1. Hf2C (Fd-3m): r2SCAN D(E) averaged from about 0.4 eV below to about 0.4 eV above EF 0.366 states/eV per atom, G_VRH 81.89 GPa, Young's modulus (Voigt–Reuss–Hill average) 209.1 GPa, elastic stiffness coefficient c11 215.6 GPa, elastic stiffness coefficient c12 126.6 GPa, elastic stiffness coefficient c44 123.1 GPa
2. Ca3In (P63/mmc): r2SCAN closest Ca–In contact distance 3.45 Å
3. Li11TiP5 (Cm): r2SCAN conduction-band effective mass along b 0.77 m_0, electron mass 2° off the c-axis 3.0 m_0, conduction-band effective mass 2° off the bc-plane normal 8.9 m_0
4. Ag4CdGe2S7 (Cc), interstitial Cl atom (Cl_i): the study of a defect in HSE06 (with r²SCAN's lattice and size correction) HSE06 donor ionization energy 0.83 eV, defect acceptor ionization energy EA − EV calculated with HSE06 1.07 eV, HSE06-calculated depth ΔE of the deepest defect level from the closer of Ec and Ev 0.83 eV
5. Cs6ZnF8 (R-3): r2SCAN in-plane electron effective mass m*ab 0.50 m_0, me* along c 0.54 m_0
6. (11-20)-oriented TlTaF6 surface (R-3m), 3.9 Å film: MS1 (remark: doubtful: it includes the strain energy of another functional's geometry) surface energy γ 0.07 J/m2
7. Y2Mo4O15 (P21/c), Mo on Y's site, in the growth that favours it most: r²SCAN with HSE06 band edges (remark: further charges may be stable) formation energy at the VBM for charge state +3 -5.34 eV, formation energy at the VBM for charge state +2 -3.64 eV, formation energy at the VBM for charge state +1 -1.34 eV, formation energy at the VBM for charge state 0 2.15 eV
8. Cs3Rb2PuF9 (P-3m1): r2SCAN energy offset ΔE to the next same-spin valence band 0.25 eV, absolute energy difference between the majority- and minority-spin VBMs 1.03 eV
9. Y3RuTl3Ge2 (P-62m): PBEsol elastic stiffness coefficient c33 126.5 GPa, elastic stiffness coefficient c44 58.32 GPa, Poisson's ratio (Hill) 0.276, polycrystalline longitudinal elastic wave velocity vl 3.946 km/s, S-wave velocity of the polycrystalline material 2.195 km/s, Debye temperature (elastic) 259.2 K
10. Rb2CuV2O4(PO4)2 (P2_1/c), at 300 K: r2SCAN cubic anharmonic force as a percentage of the harmonic force at classical thermal displacements 14
11. ZrAgGa2 (P4/mmm): PBEsol (remark: without LO-TO splitting) highest phonon wavenumber at q = 0 (without LO–TO splitting) 224 cm⁻¹
12. Cs2Tl2CdF6 (C2/m): r2SCAN conduction-band effective mass 16° off the bc-plane normal 0.60 m_0, conduction-band effective mass along b 0.88 m_0, electron mass 16° off the c-axis 1.4 m_0